[PBEsol+DMFT] Co2CuAl2 (I4/mmm), (110) surface, 4.0 Å film: γ = 41.615 mJ/(mol K²)